DFT results

Formula	Space group	Theory	Remark	Result
chalcopyrite MgSnAs<sub>2</sub>	I-42d	DFT (r2SCAN)	-	unit cell volume 442.0 Å³; number of atoms in the cell 16
YSc<sub>2</sub>Ag<sub>3</sub>S<sub>6</sub>	P31m	DFT (r2SCAN)	-	cell volume V 259.6 Å³; number of formula units Z 1
RbOH·3H<sub>2</sub>O	Cm	DFT (r2SCAN)	-	unit-cell volume 237.6 Å³; number of formula units Z 2; volume per atom 9.900 Å³
CaMn2As2	P-3m1	DFT (r2SCAN)	not the ground state	unit cell volume (5 atoms) 112.4 Å³
TiSe<sub>2</sub>	Pbcn	hybrid DFT (HSE06)	-	unit cell volume (12 atoms) 262.2 Å³
Mg3Ni2Ga	Fd-3m	DFT (PBE)	-	unit cell volume (96 atoms) 1517 Å³
CuAgZnBr<sub>4</sub>	P222	DFT (PBEsol)	-	unit cell volume 189.0 Å³; number of atoms in the cell 7
ZnSbCl<sub>7</sub>	C2	r²SCAN+rVV10	-	unit cell volume (Z = 16) 3766 Å³
NaAg<sub>2</sub>InCl<sub>6</sub>	R3	DFT (r2SCAN)	-	cell volume V (hexagonal axes) 727.2 Å³; number of formula units Z 3
Be<sub>2</sub>Cd<sub>2</sub>SeTe<sub>3</sub>	Amm2	DFT (PBEsol)	-	unit cell volume 418.8 Å³; number of formula units Z 2
Cs3PtAu2	P63/mmc	DFT (PBEsol)	-	unit cell volume 439.0 Å³; number of formula units Z 2
K<sub>3</sub>Rb<sub>3</sub>H<sub>4</sub>F<sub>2</sub>	C2	DFT (r2SCAN)	-	volume of the conventional unit cell 555.1 Å³; number of atoms in the cell 24; volume per atom 23.13 Å³